Task: estimate the HSE result for VAl8 in I4/mmm (remark: doubtful).
Answer: cell volume V 286.8 Å³ and number of formula units Z 2

Task: estimate the r²SCAN result for Mn6IrGa in No. 187.
Answer: cell volume V 114.2 Å³ and number of atoms in the cell 8

Task: estimate the r²SCAN result for BaSr2CaSe4 in No. 10.
Answer: cell volume V 249.9 Å³ and number of formula units Z 1

Task: estimate the GGA-PBEsol result for Nb2C in No. 164.
Answer: cell volume V 41.44 Å³ and number of atoms in the cell 3

Task: estimate the r²SCAN result for Ag3VO4 in C2/c.
Answer: cell volume V 463.0 Å³ and number of atoms in the cell 32

Q: What does GGA-PBE give for Li3NbO4 in No. 31?
A: The cell volume V (Z = 2) is 185.6 Å³.

Q: What does GGA-PBEsol give for RbCuZrSe3 in No. 63?
A: The cell volume V (24 atoms) is 589.7 Å³ and the volume per atom is 24.57 Å³.

Task: estimate the SevenNet-0 (machine-learned potential) result for Cu2AsF in No. 115 (remark: doubtful: it relaxed to a cell whose proportions differ from the given one's by over 8%).
Answer: cell volume V (4 atoms) 56.86 Å³

Task: estimate the r²SCAN+SOC result for Cd2InN in No. 166.
Answer: cell volume V (hexagonal axes) 225.0 Å³ and number of atoms in the cell 12

Q: What does PET-OMat-S (machine-learned potential) give for Pd3Sb in No. 82?
A: The cell volume V (32 atoms) is 556.4 Å³ and the volume per atom is 17.39 Å³.

Task: estimate the GGA-PBEsol result for Au3Al2GaS6 in No. 8.
Answer: cell volume V (Z = 2) 517.7 Å³

Task: estimate the WC result for HgZn3S3Se in No. 156.
Answer: cell volume V 175.0 Å³ and number of formula units Z 1

Task: estimate the HSE result for Na3Lu4AgO8 in R-3m.
Answer: cell volume V (hexagonal axes) 643.7 Å³, number of atoms in the cell 48 and volume per atom 13.41 Å³

Q: What does r²SCAN give for Cd5SSe2Te2 in No. 160?
A: The cell volume V (hexagonal axes) is 732.0 Å³, the number of formula units Z is 3 and the volume per atom is 24.40 Å³.

Q: What does r²SCAN+U give for Li4CoCl6 in Cc?
A: The cell volume V is 968.4 Å³, the number of formula units Z is 4 and the volume per atom is 22.01 Å³.

Q: What does r²SCAN+U+rVV10 give for In2GaCrBr6 in No. 148?
A: The cell volume V (hexagonal axes, 30 atoms) is 901.2 Å³.

Q: What does BLYP give for NaCeP2Se6 in P21/c?
A: The cell volume V (Z = 4) is 1161 Å³ and the volume per atom is 29.03 Å³.

Q: What does r²SCAN give for LiHgNpO5 in No. 15?
A: The cell volume V is 474.9 Å³, the number of formula units Z is 4 and the volume per atom is 14.84 Å³.

Q: What does r²SCAN+rVV10 give for ZrSnS3Te in No. 156?
A: The cell volume V is 150.7 Å³, the number of atoms in the cell is 6 and the volume per atom is 25.12 Å³.

Task: estimate the WC result for TiV2Mo in No. 225.
Answer: cell volume V (16 atoms) 230.7 Å³

Q: What does GGA-PBEsol give for HfZrMo4 in F-43m?
A: The cell volume V (24 atoms) is 423.7 Å³.

Q: What does rVV10 give for GaAl3N3As in No. 156?
A: The cell volume V (Z = 1) is 113.7 Å³.

Task: estimate the GGA-PBE result for LiCuCl2 in No. 156.
Answer: cell volume V (Z = 1) 81.62 Å³ and volume per atom 20.41 Å³

Q: What does PET-MAD-S 1.6 (machine-learned potential) give for simple cubic As?
A: The cell volume V (1 atom) is 19.96 Å³ and the volume per atom is 19.96 Å³.

Q: What does r²SCAN give for TiSiO4 in No. 113?
A: The cell volume V is 108.6 Å³ and the number of atoms in the cell is 12.

Task: estimate the SevenNet-l3i5 (machine-learned potential) result for Gd8O8SeS3 in No. 164.
Answer: cell volume V (20 atoms) 352.2 Å³

Q: What does GGA-PBEsol give for LuCu4In in No. 216?
A: The cell volume V is 352.5 Å³, the number of formula units Z is 4 and the volume per atom is 14.69 Å³.

Q: What does HSE give for LaScCu2O4 in P-3m1?
A: The cell volume V is 124.5 Å³, the number of formula units Z is 1 and the volume per atom is 15.56 Å³.

Task: estimate the r²SCAN result for DyAu2Al2 in No. 129.
Answer: cell volume V 197.4 Å³ and number of formula units Z 2

Q: What does r²SCAN give for LaAuSb2 in P4/nmm?
A: The cell volume V (8 atoms) is 212.0 Å³.

Q: What does r²SCAN+rVV10 give for Cu2In2TiS4 in No. 132?
A: The cell volume V is 384.7 Å³ and the number of atoms in the cell is 18.

Task: estimate the r²SCAN result for WMoAuAl5 in No. 25.
Answer: cell volume V 120.8 Å³, number of formula units Z 1 and volume per atom 15.10 Å³